{"compound": "VTe2", "space_group": "P63mc, no. 186", "method": "LDA+SOC", "remark": "another spin order may be lower", "magnetic moment per formula unit [μB]": 0.62}
{"compound": "TiNbF6", "space_group": "Fm-3m", "method": "PBEsol+SOC", "remark": "doubtful: a missing or small moment may come from starting with too little spin, or none", "total magnetic moment per formula unit [μB]": 0.30}
{"compound": "MoPt2Co", "space_group": "P4/mmm", "method": "hybrid DFT (HSE06)", "net magnetisation [μB per formula unit]": 2.34}
{"compound": "K4Au3F13", "space_group": "P4/m, no. 83", "method": "DFT (r2SCAN)", "total spin moment [μB per formula unit]": 0.00}
{"compound": "Zr5Sn3P", "space_group": "P63/mcm, no. 193", "method": "DFT (LDA)", "magnetic moment [μB/formula unit]": 0.00}
{"compound": "NiPd2Pt6", "space_group": "C2/m, no. 12", "method": "DFT (r2SCAN)", "magnetic moment per formula unit [μB]": 3.22}
{"compound": "Mn5O8", "space_group": "C2/m, no. 12", "method": "r²SCAN+U+rVV10", "net magnetisation [μB per formula unit]": 0.00}
{"compound": "Ca2Ni12As7", "space_group": "P-6", "method": "DFT (r2SCAN)", "magnetic moment [μB per formula unit]": 0.00}
{"compound": "Hf3Co4Ga", "space_group": "P4/mmm", "method": "BLYP", "remark": "another spin order may be lower", "total magnetic moment [μB/formula unit]": 1.59}
{"compound": "Fe2CoPd", "space_group": "R-3m, no. 166", "method": "DFT-PBEsol", "total magnetic moment [μB/formula unit]": 7.29}
{"compound": "antiperovskite Fe3ZnC", "method": "DFT-PBE", "total magnetic moment per formula unit [μB]": 4.10}
{"compound": "tetragonal LiLuF4", "method": "PBE0", "magnetic moment [μB/formula unit]": 0.00}
{"compound": "CaTaO2N", "space_group": "P-1, no. 2", "method": "hybrid DFT (HSE06)", "total magnetic moment per formula unit [μB]": 0.00}
{"compound": "VFe2Zn", "space_group": "P4/mmm, no. 123", "method": "DFT (r2SCAN)", "magnetic moment [μB per formula unit]": 0.00}
{"compound": "ZrTiN2", "space_group": "R-3m", "method": "DFT (r2SCAN)", "magnetic moment [μB per formula unit]": 0.00}
{"compound": "Lu5Y6AgO18", "space_group": "Cm, no. 8", "method": "DFT (r2SCAN)", "magnetic moment [μB/formula unit]": 0.00}
{"compound": "Nb5Rh3", "space_group": "P-4m2, no. 115", "method": "DFT-PBE", "net magnetisation [μB per formula unit]": 0.00}
{"compound": "KNaPd3PtSe6", "space_group": "P3m1, no. 156", "method": "r²SCAN+rVV10", "magnetic moment per formula unit [μB]": 0.00}
{"compound": "Cd(OH)2", "space_group": "Pmn21", "method": "DFT (r2SCAN)", "magnetic moment [μB per formula unit]": 0.00}
{"compound": "NaBaFe4As4", "space_group": "Cmmm, no. 65", "method": "DFT (r2SCAN)", "net moment per formula unit [μB]": 0.00}
{"compound": "VCoB4", "space_group": "R3m, no. 160", "method": "DFT (r2SCAN)", "net magnetisation [μB per formula unit]": 0.00}
{"compound": "Mn(HF2)2", "space_group": "Fddd, no. 70", "method": "r²SCAN+U+rVV10", "magnetic moment per formula unit [μB]": 0.00}
{"compound": "Th2Al", "space_group": "I4/mcm, no. 140", "method": "DFT (r2SCAN)", "net magnetisation [μB per formula unit]": 0.00}
{"compound": "RbY3(CN2)5", "space_group": "C2/c, no. 15", "method": "DFT (r2SCAN)", "magnetic moment per formula unit [μB]": 0.00}